Simulation summary

CdIn2SnO6 (#146), uniaxial strain ε = +3% along [1-100]
functional: r²SCAN+D3(BJ)
lowest optical phonon at the zone centre (negative if imaginary): 105.0 cm⁻¹
mean electronic relative permittivity: 4.475
long-wavelength refractive index (mean over directions): 2.115

cubic potassium tantalum oxide
functional: PBEsol
remark: doubtful: two programs disagree under PBEsol
lowest optical phonon at the zone centre (negative if imaginary): 59.24 cm⁻¹

magnesium orthostannate (#74)
functional: SevenNet-l3i5 (machine-learned potential)
lowest optical phonon at the zone centre (negative if imaginary): 100.1 cm⁻¹

In3AlP2N2 (#25)
functional: PBEsol
lowest optical phonon at the zone centre (negative if imaginary): 50.55 cm⁻¹

TiTaAl4 (#38)
functional: PBEsol
lowest optical phonon at the zone centre (negative if imaginary): 168.0 cm⁻¹
electron-phonon coupling constant λ: 0.299
electrons' mean free path at 300 K: 9.041 nm

MoCr4In (F-43m)
functional: PET-OMat-S (machine-learned potential)
lowest optical phonon at the zone centre (negative if imaginary): 166.0 cm⁻¹

SrCaNBr (P63mc), on the lattice of SrCaNI
functional: r2SCAN
lowest optical phonon at the zone centre (negative if imaginary): 34.96 cm⁻¹
mean electronic relative permittivity: 4.439
long-wavelength refractive index (mean over directions): 2.107
birefringence (extraordinary less ordinary index): -0.050

AgH4MoNSe4 (#82), cell parameters taken from AgH4MoNS4
functional: HSE06+D3
lowest optical phonon at the zone centre (negative if imaginary): -175.0 cm⁻¹